Computed values

ZnIn₂VO₆ (space group #1), absolute temperature 600 K by r2SCAN+U => median free path (heat carriers) 22 nm, median speed (heat carriers) 3.0 km/s, median lifetime (heat carriers) 6.3 ps
Cu₁₁Ga (space group #65) by r²SCAN => states at the Fermi level 0.30 per eV per atom
C₁₂H₁₀N₂O₄SZn (space group #15), (011)-oriented surface, top layer H (out of CH₃), then N (out of HNO), CH (out of C₂H), C (out of C₂H), H, HO (out of HNO), CH₂ (out of CH₃) and H, from the bulk band edges by r2SCAN+rVV10 => surface ionization energy 6.56 eV
MnIn(BO₃)₂ (space group #2), absolute temperature 600 K by r2SCAN+U => frequency below which heat is carried (50%) 87 cm-1, frequency below which heat is carried (90%) 262 cm-1
ErCoAg (space group #74) by GGA-PBEsol => energy of formation -0.10 eV per atom
K2LiSb3O9 (space group C2/c) by r²SCAN => net moment 0.00 μB per atom
Na₂Cu₂TeO₆ (space group #12) by r²SCAN => isochoric specific heat at 298 K 0.541 J/(g K)
Sc₆NiRu₅ (space group #71) by r²SCAN => plasma frequency 5.86 eV, rms Fermi velocity 6.37 ×10⁵ m/s, resistivity times mean free path 9.62 ×10⁻¹⁶ Ω m², lowest plasma frequency 5.43 eV, highest plasma frequency 6.34 eV, resistivity times mean free path along best axis 8.26 ×10⁻¹⁶ Ω m²
ScMg3Au2 (space group Pmc21) by r²SCAN => net moment 0.00 μB per atom
HfCrZn₄ (space group #216) by r²SCAN => net moment 0.33 μB per atom
MoAs₂S (space group #12) by r²SCAN (remark: metallic, and in good metals electrons carry most of the heat) => bulk over shear modulus 1.64, longitudinal sound speed 4.67 km/s, transverse sound speed 2.71 km/s, mean sound speed 3.01 km/s, Debye temperature 329 K, minimum lattice thermal conductivity 0.76 W/(m K)
LiMgPS₄ (space group #82) by r²SCAN => quadrupole coupling size (S) 32.5 MHz, highest NQR line (S) 16.3 MHz
Li₂Cr₃SbO₈ (space group #186) by r2SCAN+U => bulk modulus 164 GPa
CoPdNi₂ (space group #160), (112̄0)-oriented surface, 7.7 Å slab by r²SCAN => net moment 0.96 μB per atom
HfVInC (space group P63mc) by r²SCAN => band centre from the Fermi level (filled shells, In 5p) -3.10 eV, electrons per atom (filled shells, C 2p) 3.3, band centre from the Fermi level (filled shells, C 2p) -4.08 eV
AlN (space group #216) by DD-r2SCANH => excess of the least direct gap over the band gap by DD-r2SCANH 1.03 eV
Ca₅Mn₄O₉ (space group #8) by r2SCAN+U => theoretical least direct gap 3.10 eV
Hf₂N₂Se (space group #194), hafnium-site vacancy (V_Hf), under the most favorable growth conditions for the defect by r2SCAN with HSE06 band edges => formation energy with Fermi level at valence band top (charge +2) 5.66 eV, formation energy with Fermi level at valence band top (charge 0) 6.38 eV, formation energy with Fermi level at valence band top (charge -3) 7.74 eV, formation energy with Fermi level at valence band top (charge -4) 8.36 eV
CaNi(SeO₄)₂ (space group #148) by r2SCAN+U shifted to the HSE06 gap => refractive index at long wavelengths 1.84, electronic permittivity 3.40, refractive index at 589 nm 1.87, birefringence at long wavelengths 0.054, birefringence at 589 nm 0.058, Abbe number 45
crystalline Ir in contact with a-Al₂O₃, interfacial oxygen 7 nm⁻² by r²SCAN (remark: a learned potential made the glass) => work function of the parted electrode 6.492 eV, unrelaxed work of separation 1.608 J/m²
C₆H₁₈Cl₂N₂O₄ (space group #1) by r2SCAN+rVV10 shifted to the HSE06 gap => onset of direct absorption at 1 per μm 6.68 eV, theoretical onset above band gap 0.17 eV, onset of direct absorption at 10 per μm 7.86 eV, direct absorption at 589 nm 0.00 per μm, efficiency of an ideal solar cell 0.5 μm thick by direct absorption 0.0 %
MgY₂Al₇ (space group #115) by HISS (remark: doubtful) => density of states within about 0.2 eV of the Fermi level 0.352 states/eV per atom
LaInO₃ (100) [Pnma]/HfGeTe₄ (010) [Cmc2₁] heterostructure by r2SCAN+rVV10 with HSE06 band edges => valence offset (film less substrate) -2.28 eV, conduction offset (film less substrate) 1.42 eV
HfRuGa5 (space group P4/mmm), neutral C interstitial, 28-atom cell by r²SCAN => density of states within about 0.4 eV of the Fermi level 0.331 states/eV per atom